Simulation summary

crystal  symmetry  system  functional  remark  result
YGaN$_2$  I-42d  -  MACE-MPA-0 (machine-learned potential)  doubtful: the cell is unstable against strain in DFT  elastic constant C11 288.3 GPa; elastic constant C12 103.0 GPa; elastic constant C13 103.4 GPa; elastic constant C33 88.82 GPa; elastic constant C44 65.34 GPa
CeGaSbO$_6$  P-31c  -  DFT-r2SCAN  -  calculated band gap 1.86 eV
RbLiPtF6  P312  -  SevenNet-0 (machine-learned potential)  -  formation energy -2.11 eV per atom
potassium indium double tungstate (KInW$_2$O$_8$)  P-3m1  -  v2-sregTM  -  calculated widest gap near the Fermi level 4.817 eV; calculated gap between filled and empty levels 4.817 eV
MgSe  P42/mnm  +0.8% biaxial strain in the (100) plane  r2SCAN+D3(BJ)  -  static dielectric constant 6.5
MnHf(SO$_4$)$_3$  R3c  -  r2SCAN+U  -  bulk modulus 66 GPa
Si$_2$BP  P222$_1$  -  DFT-HSE06  -  calculated least direct gap 0.54 eV
RhPd$_3$SnTe  Pmn2$_1$  -  r2SCAN+rVV10  -  bulk modulus 130 GPa
beta-calcium tetraborate  -  Dy on the Ca site  r2SCAN with HSE06 band edges  further charges may be stable; 4f levels left out  transition level above valence band (+1/-1) 6.13 eV; transition level below conduction band (+1/-1) 2.46 eV; transition level above valence band (-1/-2) 7.67 eV; transition level below conduction band (-1/-2) 0.92 eV
Ti$_4$GaC$_2$  Cmcm  -  DFT-r2SCAN  -  density 5.21 g/cm³; energy above competing phases 36 meV/atom; cohesive energy 6.06 eV/atom; states at Fermi level 0.50 per eV per atom
Co3Si  Pnma  -  DFT-r2SCAN  -  mean Bader basin volume (Co) 10.6 Å³; mean Bader basin volume (Si) 10.4 Å³
RbBa$_2$Ni$_2$F$_9$  R3m  -  DFT-HSE06  -  calculated band gap 6.40 eV
Hf$_3$BN  R3m  -  MACE-MPA-0 (machine-learned potential)  -  lowest optical phonon at the zone centre (negative if imaginary) 77.25 cm⁻¹
Ti$_6$InC  R-3  -  DFT-r2SCAN  -  hydrostatic bulk modulus 125 GPa
L21 Pd$_2$HfAl  -  -  DFT-r2SCAN  -  volume 16.3 Å³ per atom
Cs$_3$H$_2$I  P-3m1  -  r2SCAN+rVV10  -  nearest neighbours (Cs–H) 3.22 Å; nearest neighbours (Cs–I) 3.75 Å
TaWGe$_2$  Pm  -  DFT-PBEsol  -  formation energy 0.09 eV per atom
gallium monophosphide (GaP)  -  Zn hopping between interstitial positions, charge state 0  DFT-HSE06  -  migration barrier (in all three dimensions) 1.18 eV
Sc$_3$RuGe$_3$  C2/m  -  DFT-r2SCAN  -  absorption of a small sphere in water (400 to 700 nm) 13 μm²/μm³; absorption of a small sphere in water (700 to 1350 nm) 7.1 μm²/μm³
Pb4S3F2  R-3m  -  r2SCAN+rVV10  -  bulk modulus 60 GPa
LuInCr2O8  P-3m1  -  DFT-HSE06  -  electron effective mass 1.22 electron masses
(110)-oriented Pd$_4$Cu$_5$ surface  I4/mmm  film thickness 22.6 Å  r2SCAN+rVV10  -  surface energy 2.02 J/m²
Rb$_2$CoTiS$_4$  Fddd  -  r2SCAN+rVV10 shifted to the HSE06 gap  -  onset of direct absorption at 1 per μm 2.83 eV; calculated onset above band gap 0.00 eV; onset of direct absorption at 10 per μm 3.06 eV; direct absorption at 589 nm 0.00 per μm; efficiency of an ideal solar cell 0.5 μm thick by direct absorption 6.0 %
cubic PbS(100) on a hexagonal BN(0001) substrate  -  -  r2SCAN+rVV10  -  work of separation 0.361 J/m²; shortest distance across 3.47 Å; interface dipole 0.267 eV
C54 RuAl$_2$  -  Ga on the Al site, growth conditions most conducive to defect formation  r2SCAN with HSE06 band edges  -  formation energy with Fermi level at valence band top (charge 0) -0.02 eV
CdZnTe$_2$  Cm  -  r2SCAN+rVV10  -  electrons per atom (filled shells, Te 5p) 5.1; band centre from the valence band top (filled shells, Te 5p) -2.26 eV
AlSbSe$_3$  Cmc2$_1$  -  r2SCAN and r2SCAN+rVV10  signs depend on the cell's orientation  electrons' part of the Pockels coefficient (r33) 0.27 pm/V; electrons' part of the Pockels coefficient (r42) 2.17 pm/V; electrons' part of the Pockels coefficient (r23) 2.59 pm/V; electrons' part of the Pockels coefficient (r51) 0.96 pm/V; electrons' part of the Pockels coefficient (r13) 0.78 pm/V
P6/mmm YSi2(11-20) on R-3m SmSI(0001)  -  -  r2SCAN+rVV10  this method failed a lab check: work of separation  work of separation 0.32 J/m²
Y$_6$PN$_2$S$_2$  C2/m  -  DFT-r2SCAN  -  absorption of a small sphere in water (400 to 700 nm) 24 μm²/μm³; absorption of a small sphere in water (700 to 1350 nm) 11 μm²/μm³
magnesium pyrovanadate (Mg$_2$V$_2$O$_7$)  C2/c  holes in the valence band  r2SCAN + spin-orbit coupling  The holes are so heavy that they may hop rather than move in bands, which the calculation assumes  Seebeck coefficient at 600 K (doping 1e+18 per cm³) 813 μV/K; Seebeck coefficient at 600 K (doping 1e+19 per cm³) 614 μV/K; Seebeck coefficient at 600 K (doping 1e+20 per cm³) 416 μV/K; Seebeck coefficient at 600 K (doping 1e+21 per cm³) 221 μV/K
Na$_3$Ca$_2$TeO$_6$  C2/m  -  DFT-r2SCAN  -  nearest neighbours (Te–O) 2.08 Å; nearest neighbours (Ca–O) 2.34 Å; nearest neighbours (Na–O) 2.39 Å
BaAgAuSb$_2$  P4/nmm  -  r2SCAN+rVV10  -  electrons per atom (filled shells, Sb 5s) 1.8; band centre from the Fermi level (filled shells, Sb 5s) -9.40 eV; electrons per atom (filled shells, Sb 5p) 4.0; band centre from the Fermi level (filled shells, Sb 5p) -2.96 eV